DFT results

RbInTeSe (space group Ima2, orthorhombic) was studied in r2SCAN+rVV10, where its bulk modulus B equals 22 GPa. Within r2SCAN meta-GGA, CaMgAu2 (space group R-3m) is found to have a bulk modulus B of 48 GPa. ZnV2O4 (space group I4_1/a, tetragonal) was studied in r2SCAN+U, where its bulk modulus B equals 188 GPa. Within r2SCAN+D4, CdSb2Br2 (space group R-3m, rhombohedral) is found to have a bulk modulus B of 19 GPa. Ti7Ni (space group I4/mmm, tetragonal) was studied in MACE-MPA-0 (machine-learned potential), where its bulk modulus B equals 114 GPa. Within r2SCAN meta-GGA, Zr5Sn3 (space group P6_3/mcm, hexagonal) is found to have a bulk modulus B of 111 GPa. Within PET-OMAD-S (machine-learned potential), ordered LaRuGe0.5Si0.5 (space group P4mm, tetragonal) is found to have a bulk modulus B of 84 GPa. Hf2ZrN (space group Cmmm, orthorhombic) was studied in r2SCAN meta-GGA, where its bulk modulus B equals 143 GPa. Ni2CuAl (space group P4/mmm, tetragonal) was studied in GGA-PBEsol, where its bulk modulus B equals 189 GPa. Within r2SCAN meta-GGA, Ni4As3SeS4 (space group R3, rhombohedral) is found to have a bulk modulus B of 100 GPa. Chevrel phase CdMo6S8 was studied in r2SCAN meta-GGA, where its bulk modulus B equals 70 GPa. rock-salt PbSe (space group Fm-3m) was studied in r2SCAN+rVV10, where its bulk modulus B equals 55 GPa. In experiments on it, the bulk modulus is 50 GPa.